Computed values

Formula & System & Functional & Remark & Result \\
\hline
a-La20Al20O60 & interstitial nitrogen & HSE06 hybrid DFT & this method missed its lab check; a learned potential made the glass; only 3 of 6 sites gave a value & trap level σ over sites (vertical transition +1 → 0, energies from Ev) 0.91 eV \\
amorphous InGaZnO$_4$ & Sb replacing In (Sb$_{\mathrm{In}}$) & HSE06 hybrid DFT & this method missed its lab check; a learned potential made the glass; often inside a band & trap level σ over sites (vertical transition +1 → 0, energies from Ev) 0.21 eV \\
a-In40O60 & oxygen self-interstitial & HSE06 hybrid DFT & this method missed its lab check; a learned potential made the glass; only 3 of 6 sites gave a value & trap level σ over sites (vertical transition -1 → 0, energies from Ev) 0.03 eV \\
a-W25O75 & zirconium atom occupying a tungsten site & HSE06 hybrid DFT & this method missed its lab check; a learned potential made the glass; only 3 of 6 sites gave a value & trap level σ over sites (vertical transition -2 → -1, energies from Ev) 0.40 eV \\
amorphous Zr2Al2O7 & Zr on Al's site & HSE06 hybrid DFT & this method missed its lab check; a learned potential made the glass & trap level σ over sites (vertical transition 0 → +1, energies from Ev) 0.21 eV \\
a-Ti33.33O66.67 & oxygen self-interstitial & HSE06 hybrid DFT & this method missed its lab check; a learned potential made the glass & trap level σ over sites (vertical transition +1 → 0, energies from Ev) 0.39 eV; trap level σ over sites (vertical transition 0 → +1, energies from Ev) 0.26 eV; trap level σ over sites (vertical transition -1 → -2, energies from Ev) 0.52 eV \\
a-Si36.36O45.45N18.18 & tantalum atom occupying a silicon site & HSE06 hybrid DFT & this method missed its lab check in oxides; a learned potential made the glass; HSE06 spreads holes too much in silica; often inside a band & trap level σ over sites (vertical transition 0 → -1, energies from Ev) 0.15 eV \\